Simulation summary

## Au<sub>2</sub>CaHfSn<sub>4</sub> in No. 123
PET-OMAD-S (machine-learned potential) results
unit cell volume: 172.8 Å³
number of atoms in the cell: 8

## GePd<sub>4</sub>Sc<sub>3</sub> in No. 229
r2SCAN meta-GGA results
cell volume V (16 atoms): 273.3 Å³

## CuC3N3H4Br in P-1
r²SCAN+D4 results
unit cell volume: 285.1 Å³
number of formula units Z: 2
volume per atom: 11.88 Å³

## CuLaSe<sub>2</sub> in No. 14
r2SCAN meta-GGA results
volume of the conventional unit cell: 373.9 Å³
number of atoms in the cell: 16
volume per atom: 23.37 Å³

## InMnF3 in Ama2
r2SCAN meta-GGA results
remark: not the ground state
cell volume V (20 atoms): 368.3 Å³

## Li<sub>7</sub>Mo<sub>4</sub>O<sub>24</sub>TaTc<sub>3</sub> in No. 146
r²SCAN+U results
unit cell volume (hexagonal axes): 1213 Å³
number of formula units Z: 3
volume per atom: 10.37 Å³

## Ag<sub>2</sub>CrO<sub>5</sub>Sn in No. 1
PBE+U results
unit-cell volume (18 atoms): 268.6 Å³

## Ba<sub>2</sub>CuPaS<sub>5</sub> in No. 36
r²SCAN+rVV10 results
volume of the conventional unit cell (36 atoms): 918.0 Å³

## ClNaO<sub>2</sub> in No. 15
DFT (PBEsol) results
unit-cell volume: 240.7 Å³
number of atoms in the cell: 16
volume per atom: 15.04 Å³

## Co<sub>5</sub>Ga<sub>6</sub> in No. 71
r2SCAN meta-GGA results
cell volume V: 269.5 Å³
number of atoms in the cell: 22
volume per atom: 12.25 Å³

## ZrTiZn4 in F-43m
DFT (PBEsol) results
conventional cell volume: 367.0 Å³
number of formula units Z: 4
volume per atom: 15.29 Å³

## In<sub>2</sub>NiPdTi<sub>2</sub>Zn<sub>2</sub> in No. 115
MACE-MPA-0 (machine-learned potential) results
unit-cell volume: 127.7 Å³
number of formula units Z: 1

## InRh<sub>2</sub>Si in No. 123
DFT (PBEsol) results
unit cell volume: 57.81 Å³
number of formula units Z: 1

## trigonal CsInVCl₆ in P312, No. 149
MACE-MPA-0 (machine-learned potential) results
remark: not the ground state
volume of the unit cell (Z = 1): 304.9 Å³

## Al<sub>4</sub>AuCu in No. 97
DFT (PBEsol) results
cell volume V (Z = 2): 190.5 Å³

## AgAuPtTi in No. 119
EAM (force field) results
volume of the conventional unit cell (Z = 2): 131.7 Å³
volume per atom: 16.47 Å³